NbWCN [#156]
functional: PET-MAD-S 1.6 (machine-learned potential)
unit-cell volume (4 atoms): 43.10 Å³

Cs2Pb2I5Br [#38]
functional: DFT (PBEsol)
unit-cell volume: 908.5 Å³
number of formula units Z: 2
volume per atom: 45.42 Å³

Hf2CuSi6 [#65]
functional: DFT (r2SCAN)
unit-cell volume: 281.2 Å³
number of atoms in the cell: 18
volume per atom: 15.62 Å³

Sr2CdO3 [#164]
functional: MACE-MPA-0 (machine-learned potential)
unit-cell volume: 96.59 Å³
number of formula units Z: 1

Mg3ZnS4 [#215]
functional: PET-MAD-S 1.6 (machine-learned potential)
unit-cell volume: 175.0 Å³
number of atoms in the cell: 8

NbMoCN [#25]
functional: DFT (PBE)
unit-cell volume (8 atoms): 84.16 Å³

TiTa2WS8 [P2/m]
functional: BEEF-vdW
unit-cell volume (12 atoms): 248.6 Å³
volume per atom: 20.72 Å³

Ca2Mg6Zn [C2/m]
functional: DFT (r2SCAN)
unit-cell volume (18 atoms): 459.7 Å³

PbCd2SeTe2 [#44]
functional: DFT (PBEsol)
unit-cell volume: 428.8 Å³
number of formula units Z: 2

Na5WSbS8 [P-4]
functional: DFT (r2SCAN)
unit-cell volume (15 atoms): 369.8 Å³
volume per atom: 24.65 Å³

InBiS2 [R-3m]
functional: AM05
unit-cell volume (hexagonal axes): 307.3 Å³
number of formula units Z: 3

CuAlSSe [#5]
functional: SevenNet-l3i5+D3(BJ) (machine-learned potential)
unit-cell volume: 313.7 Å³
number of formula units Z: 4

BaSrC2O6 [#11]
functional: hybrid DFT (HSE06)
unit-cell volume: 294.9 Å³
number of atoms in the cell: 20

Mg2TaN3 [#12]
functional: DFT (r2SCAN)
unit-cell volume: 249.4 Å³
number of formula units Z: 4

BaYMn2S5 [#123]
functional: DFT (r2SCAN)
unit-cell volume (Z = 1): 199.3 Å³

IBrCl [#14]
functional: r2SCAN+rVV10
unit-cell volume (Z = 4): 396.0 Å³